First-principles data

## Ga4SnSb2Se (I-42m), Cr on Ga's site
r²SCAN+rVV10, against HSE06's band edges results
acceptor charge transition level referenced to the VBM: 0.56 eV
min(ET − EV, EC − ET) for the deepest defect level: 0.12 eV